{"compound": "GdCo₂Ge₂", "space_group": "No. 139", "system": "keeping the NpCo₂Ge₂ lattice", "method": "PBEsol+DMFT", "max. long-lived d moment (PM state) [μB]": 0.182, "largest instantaneous d-shell magnetic moment [μB]": 1.408, "quasiparticle mass enhancement": 1.307}
{"compound": "IrZn₇", "space_group": "No. 225", "system": "193Ir Mössbauer parameters", "method": "r2SCAN", "chemical isomer shift of Ir relative to iridium metal [mm/s]": -1.37, "Ir quadrupole splitting [mm/s]": 0.00}
{"compound": "rutile-type palladium(II) fluoride(102)", "space_group": "No. 136", "system": "F termination above Pd", "method": "r2SCAN", "height of occupied surface states above the valence-band maximum (VBM) [eV]": 0.12, "bulk CBM minus lowest unoccupied surface-state energy [eV]": 0.85, "mean in-plane tensile surface stress [N/m]": 0.7}
{"compound": "SnSi6C", "space_group": "P3m1", "method": "v2-sregTM", "remark": "doubtful: the k-mesh, or the interpolation on it, may be too coarse", "DOS near EF (about ±0.4 eV) [states/eV per atom]": 0.147}
{"compound": "LaNi₂Si₂N", "space_group": "No. 139", "method": "r2SCAN", "position of the reflectivity dip [nm]": 580, "reflectance at the dip [%]": 32}
{"compound": "CsHI4", "space_group": "P-1", "method": "r2SCAN+rVV10", "closest H–I contact distance [Å]": 1.67, "nearest-neighbour I–I distance [Å]": 2.95, "closest Cs–I contact distance [Å]": 3.80}
{"compound": "Ag₂CdSiSe₃S", "space_group": "No. 8", "system": "N_S, under the most favorable growth conditions for the defect", "method": "r2SCAN+rVV10 with HSE06 band edges", "energy of defect formation with the Fermi level at the gap centre [eV]": 2.52}
{"compound": "Au₃Ge", "space_group": "No. 221", "method": "PET-OMAD-S (machine-learned potential)", "lowest ω_opt(Γ) (< 0 if imaginary) [cm⁻¹]": 29.75}
{"compound": "Ba₂Pd₆Bi", "space_group": "No. 12", "method": "r2SCAN", "optical dielectric constant (real part, 633 nm)": -1.4, "imaginary part of the dielectric constant at a wavelength of 633 nm": 14}
{"compound": "Ca₃Pd₂Sn₄", "space_group": "No. 12", "method": "r2SCAN", "Drude plasma frequency [eV]": 3.21, "Fermi-surface rms average of vF [×10⁵ m/s]": 4.63, "bulk resistivity × electron mean free path [×10⁻¹⁶ Ω m²]": 24.6, "lowest Drude plasma frequency [eV]": 2.23, "maximum plasma frequency [eV]": 3.97, "ρ × λ (best axis) [×10⁻¹⁶ Ω m²]": 16.9}
{"compound": "Y₆GeAs₅", "space_group": "No. 12", "method": "r2SCAN", "bulk modulus B0 [GPa]": 79}
{"compound": "Mg₂Ga₂S₃Te₂", "space_group": "No. 164", "method": "MACE-MPA-0+D3(BJ) (machine-learned potential)", "lowest ω_opt(Γ) (< 0 if imaginary) [cm⁻¹]": 28.43}
{"compound": "In4NP3", "space_group": "R3m", "system": "+2% biaxial strain in the (0001) plane", "method": "HSEsol", "strain energy [meV atom⁻¹]": 8.619, "average of the two in-plane principal stresses (tension taken as positive) [GPa]": 3.005}
{"compound": "Y₈Pt₃PTe₄", "space_group": "No. 166", "method": "r2SCAN+rVV10", "N(EF) [per eV per atom]": 0.73}
{"compound": "La₂FeIr₂", "space_group": "No. 15", "method": "r2SCAN", "magnetization M [Bohr magnetons per atom]": 0.0}
{"compound": "Zr₃PdC", "space_group": "No. 63", "method": "r2SCAN", "elastic constant C44 [GPa]": 56.5, "elastic constant C55 [GPa]": 79.1, "elastic constant C66 [GPa]": 66.3}
{"compound": "Sr₂Cu₂HfSe₅", "space_group": "No. 12", "method": "MACE-MPA-0 (machine-learned potential)", "remark": "without LO-TO splitting", "highest optical phonon frequency at Γ [cm⁻¹]": 187}
{"compound": "Hf₂ZrS₄Se₂", "space_group": "No. 8", "system": "two-dimensional (2D) nanosheet, thickness of 2 layers", "method": "rVV10", "cleaving energy [J/m²]": 0.4}
{"compound": "Cr5Te2Se6", "space_group": "C2/m", "method": "r2SCAN", "average Bader charge of Cr [e]": 1.17, "average Bader charge of Te [e]": -0.43, "average Bader charge of Se [e]": -0.83}
{"compound": "Sr₂Ga", "space_group": "No. 12", "method": "r2SCAN+rVV10", "nearest-neighbour Ga–Ga distance [Å]": 2.70, "closest Sr–Ga contact distance [Å]": 3.27}
{"compound": "Zr4CoAu", "space_group": "P4/mcc", "method": "r2SCAN", "electron occupation of the 4d subshell per zirconium atom": 3.1, "occupied Zr 4d band centre relative to EF [eV]": -1.51, "electron occupation of the 3d subshell per cobalt atom": 7.9, "occupied Co 3d band centre relative to EF [eV]": -2.05, "electron occupation of the 5d subshell per gold atom": 9.5, "occupied Au 5d band centre relative to EF [eV]": -5.63}
{"compound": "MgZr₂TiC", "space_group": "No. 123", "method": "r2SCAN", "N(EF) [per eV per atom]": 0.29}
{"compound": "Sr3GaBi", "space_group": "C2/m", "method": "HSE06", "bandgap calculated with spin–orbit coupling (SOC) [eV]": 0.00}
{"compound": "Cd(SH)₂", "space_group": "No. 2", "method": "r2SCAN+rVV10", "E_f [eV per atom]": -0.4}